(110) Ti$_{4}$Al$_{5}$ surface (I4/mmm), 6.1 Å thick layer | r²SCAN | surface formation energy 1.99 J/m²
(40-1) ScInTe$_{3}$ surface (C2/m) | r²SCAN | surface formation energy 0.22 J/m²
(001) CaFe$_{2}$As$_{2}$ surface (I4/mmm) | r²SCAN | surface formation energy 0.61 J/m²
(01-12) ScSnO$_{2}$ surface (R-3m) | r²SCAN | surface formation energy 0.81 J/m²
(11-20) IrF$_{3}$ surface (R-3c), 12.4 Å thick layer | HSE06 | surface formation energy 1.30 J/m²
(33-1) ZnBe$_{2}$Te$_{3}$ surface (Cc) | r²SCAN | surface formation energy 0.39 J/m²
HgSO4 (Pmn21), (100) surface | r²SCAN | surface formation energy 0.35 J/m²
(131) KCuAu$_{4}$ surface (Cmmm) | r²SCAN | surface formation energy 0.79 J/m²
(010) Mg$_{2}$ZrIr$_{3}$ surface (Cmmm), 13.4 Å thick layer | PBEsol | surface formation energy 2.33 J/m²
HfSe3 (P21/m), (10-3) surface | r²SCAN+rVV10 | surface formation energy 0.33 J/m²
(0001) YFe$_{3}$ surface (R-3m) | r²SCAN | surface formation energy 1.62 J/m²
(011) AuCd-type MoIr surface | r²SCAN | surface formation energy 2.92 J/m²